RuB2 [Pmmn] | r2SCAN | volume of the unit cell: 53.88 Å³ | number of atoms in the cell: 6
AuNi3Sn4 [Pmma] | PET-OMat-S (machine-learned potential) | unit cell volume (Z = 2): 302.8 Å³ | volume per atom: 18.92 Å³
ScInN2 [P4/mmm] | PBEsol | unit-cell volume: 47.62 Å³ | number of formula units Z: 1 | volume per atom: 11.91 Å³
NiAs-type chromium antimonide [#194] | LDA | conventional cell volume: 75.98 Å³ | number of atoms in the cell: 4
monoclinic AlMg2 [#15] | PBEsol | volume of the unit cell (12 atoms): 240.7 Å³ | volume per atom: 20.06 Å³
tetragonal As2Li2Mg3Te [#123] | PET-OMAD-S (machine-learned potential) | conventional cell volume: 160.3 Å³ | number of formula units Z: 1
Ni2GaAl [P4/mmm] | PBE | unit cell volume: 49.01 Å³ | number of atoms in the cell: 4
monoclinic CaCu3Ga2O12Ru2 [#12] | r2SCAN+U | unit cell volume (Z = 2): 402.0 Å³
cubic AlCuPdZr [#216] | r2SCAN+SOC | volume of the unit cell (Z = 4): 252.9 Å³
alpha-bismuth tetratitanate | r2SCAN | volume of the conventional unit cell (Z = 4): 835.7 Å³
Ni3V2O6 [P-1] | r2SCAN+U | unit cell volume (Z = 1): 109.4 Å³
MgHgZn2Te4 [Fmm2] | HSE06 | unit cell volume: 1013 Å³ | number of atoms in the cell: 32
monoclinic BiLaO4 [#15] | r2SCAN | conventional cell volume (24 atoms): 356.6 Å³
orthorhombic AgAu3C8K4 [#69] | SevenNet-0 (machine-learned potential) | cell volume: 1685 Å³ | number of atoms in the cell: 64
monoclinic InKS2 [#15] | SCAN | unit-cell volume: 1796 Å³ | number of atoms in the cell: 64
monoclinic As3Ga2In2P [#8] | PBEsol | volume of the unit cell: 396.4 Å³ | number of formula units Z: 2
Co4Ge7Si [C2] | PBE | unit cell volume: 344.7 Å³ | number of formula units Z: 2
monoclinic AsCl7 [#11] | r2SCAN+rVV10 | cell volume: 512.5 Å³ | number of formula units Z: 2
HfSiC2 [P63mc] | MACE-MPA-0 (machine-learned potential) (remark: doubtful: it relaxed to a cell whose proportions differ from the given one's by over 8%) | conventional cell volume (Z = 2): 104.4 Å³
orthorhombic scandia (Sc2O3) [#61] | PBEsol | unit-cell volume (40 atoms): 452.2 Å³
LiGaS2 [I-42d] | PBEsol | volume of the unit cell: 321.5 Å³ | number of atoms in the cell: 16
tetragonal Cu4HfTe4 [#121] | r2SCAN | volume of the conventional unit cell (18 atoms): 444.1 Å³ | volume per atom: 24.67 Å³
hexagonal N2WZn [#194] | PBEsol | volume of the unit cell (8 atoms): 78.01 Å³
W4S5Te3 [Pm] | vdW-DF-cx | unit cell volume (12 atoms): 246.7 Å³ | volume per atom: 20.55 Å³
double perovskite La2MnO6Ti | r2SCAN | unit cell volume (Z = 2): 253.8 Å³
tetragonal CoFeMnNi [#99] | r2SCAN | volume of the conventional unit cell (Z = 1): 47.70 Å³
NbMoIr2Si2 [Pmc21] | r2SCAN (remark: doubtful) | cell volume (12 atoms): 174.9 Å³
W4P [P-4m2] | r2SCAN | unit cell volume (Z = 4): 307.0 Å³ | volume per atom: 15.35 Å³
hexagonal C2STa4Zn [#187] | HSE06 | cell volume (Z = 1): 110.8 Å³
monoclinic FNaO2Se [#9] | r2SCAN | unit-cell volume: 297.4 Å³ | number of formula units Z: 4
orthorhombic strontium zinc oxysulfide (SrZnOS) [#63] | r2SCAN+D3(BJ) | cell volume (Z = 4): 276.4 Å³ | volume per atom: 17.28 Å³
triclinic CrO3Ti [#1] | r2SCAN+U | cell volume: 102.5 Å³ | number of atoms in the cell: 10